DFT results

[r²SCAN+rVV10] KIrH2Cl8 (P-1): principal EFG component Vzz at the K site = -0.66 ×10²¹ V/m², potassium electric field gradient (EFG) asymmetry parameter = 0.42, magnitude of the K quadrupole coupling constant = 0.960 MHz, max. NQR freq. (K) = 0.494 MHz, principal EFG component Vzz at the H site = 2.05 ×10²¹ V/m², hydrogen electric field gradient (EFG) asymmetry parameter = 0.01
[DFT-PBEsol] Cu2Sc2STe3 (C2), +0.5% biaxial strain in the (100) plane: E_strain = 0.330 meV per atom, half-trace of the in-plane stress tensor (compression negative) = 0.472 GPa
[DFT-HSE06] Ca2V(HPO4)2(PO4)·H2O (C2/c): highest V on-site moment magnitude within atom-centered spheres = 1.55 μ_B
[DFT-r2SCAN] Rb2SrCr3H12 (R-3m): nearest-neighbour bond length d(Cr–H) = 1.72 Å, nearest-neighbour bond length d(Sr–H) = 2.41 Å, nearest-neighbour bond length d(Rb–H) = 2.75 Å
[DFT-r2SCAN] LaSbO (I4/mmm): n(Sb 5p) per atom summed over filled states = 3.4, occupied Sb 5p band center relative to the Fermi level = -2.82 eV, n(O 2p) per atom summed over filled states = 4.7, occupied O 2p band center relative to the Fermi level = -4.55 eV
[r²SCAN+rVV10] PtRh2S4 (C2/m): G-modulus = 67 GPa, tensile modulus = 175 GPa
[DFT-r2SCAN] MgZn2Al2O6 (R3m): formation energy from the elements = -2.54 eV/atom
[DFT-r2SCAN] YCu4Zn2 (I4/mmm), +0.75% biaxial strain in the (001) plane (remark: without LO-TO splitting): highest optical phonon frequency at Γ = 270 cm-1
[DFT-HSE06] Li4Ni2OF7 (Cm): theoretical electronic band gap = 2.97 eV
[DFT-r2SCAN] BaIn2GaSn (Imm2): principal EFG component Vzz at the Ba site = -2.31 ×10²¹ V/m², barium electric field gradient (EFG) asymmetry parameter = 0.34, magnitude of the Ba quadrupole coupling constant = 13.2 MHz, max. NQR freq. (Ba) = 6.73 MHz, principal EFG component Vzz at the Ga site = 5.28 ×10²¹ V/m², gallium electric field gradient (EFG) asymmetry parameter = 0.80
[DFT-r2SCAN] SrCa2Cu6 (P6/mmm) (remark: metallic, and in good metals electrons carry most of the heat): Pugh ratio (K/G) = 2.26, longitudinal sound velocity = 4.21 km/s, shear wave velocity = 2.22 km/s, Debye-averaged speed of sound = 2.48 km/s, Debye temperature = 271 K, amorphous limit of the lattice thermal conductivity = 0.65 W m⁻¹ K⁻¹
[r²SCAN with spin–orbit coupling] Cd2CP2O6Cl2·5H2O (P-1): band gap Eg including spin-orbit coupling (r2SCAN) = 4.54 eV
[DFT-r2SCAN] Cr2MnGeN (Pmm2): average partial charge on chromium by Bader partitioning = 0.92 e, average partial charge on manganese by Bader partitioning = 0.87 e, average partial charge on germanium by Bader partitioning = -1.01 e, average partial charge on nitrogen by Bader partitioning = -1.71 e
[DFT-PBEsol] Au2MnGeS4 (I-4), on the lattice of Ag2MnGeS4: maximum phonon frequency at Γ (simulation cell) = 354.0 cm-1, maximum local spin moment = 3.958 μ_B
[DFT-HSE06] Sc4CoRu3C8 (I-42m), at 6 GPa: theoretical electronic band gap = 0.00 eV
[DFT-r2SCAN] NaIrAs (P4/nmm): volume-normalised absorption cross-section of a small spherical particle in water over 400–700 nm = 13 μm²/μm³, volume-normalised absorption cross-section of a small spherical particle in water over 700–1350 nm = 9.1 μm²/μm³
[r²SCAN with spin–orbit coupling] CaNb10O18 (Pc): spin-orbit-induced spin splitting in the valence band = 0.00 meV, magnitude of the conduction-band spin splitting = 0.00 meV
[DFT-PBEsol] Au3NbSe3Te (R3m): lowest zone-center optical phonon frequency (negative if imaginary) = 35.52 cm-1
[DFT-r2SCAN] dizirconium silicide (I4/mcm), at 600 K: median mean free path Λ of thermal energy carriers = 91 nm, median group speed of heat-conducting phonon modes = 3.5 km/s, τ_median of heat-conducting phonons = 25 ps
[r²SCAN with HSE06 band edges] wolframite-type MgWO4 (P2/c), C on O's site, site 4g at 0.28 0.39 0.06, in the growth that favours it most (remark: further charges may be stable): charge-state +4 formation energy (EF at the VB maximum) = -5.61 eV, charge-state +3 formation energy (EF at the VB maximum) = -3.18 eV, charge-state +1 formation energy (EF at the VB maximum) = 2.09 eV, charge-state 0 formation energy (EF at the VB maximum) = 5.07 eV, charge-state -1 formation energy (EF at the VB maximum) = 8.17 eV
[DFT-HSE06] KAuSe (Cmcm): theoretical electronic band gap = 2.74 eV
[DFT-r2SCAN] BaIrPdO6 (P312) (remark: doubtful: it includes the strain energy of another functional's geometry): formation energy from the elements = -1.27 eV/atom
[r²SCAN+rVV10 with HSE06 band edges] TaI2Cl3 (P-1), Vac_I center, site 2i at 0.5 0.61 0.35 (remark: further charges may be stable): number of unpaired electrons (q = +1) = 0.00, number of unpaired electrons (q = 0) = 1
[r²SCAN+rVV10] RbPbAs (P63mc): G-modulus = 14.6 GPa, tensile modulus = 36.8 GPa, Poisson's ratio = 0.26, density = 5.87 g cm⁻³, bulk modulus = 25.4 GPa, universal anisotropy index A^U = 0.14